Simulation summary

HSE06 gives Ca₂TiGeO₆ in P4/mmm, tetragonal a calculated E_gap of 4.23 eV. r2SCAN predicts that ZrCoAl in Pnma, orthorhombic has a spectral width of the hyperbolic regime of 0.00 eV and an interband ε_2 averaged over 800–2500 nm of 46. r2SCAN gives Y4MnIn in C2/m a net magnetic moment μ of 0.00 μB/atom. r2SCAN+rVV10 with HSE06 band edges gives the cubic potassium zinc fluoride (110)/orthorhombic La₂TiO₅(100) heterointerface a valence-band edge of the film above that of the substrate of -1.40 eV and a conduction-band edge of the film above that of the substrate of -0.119 eV.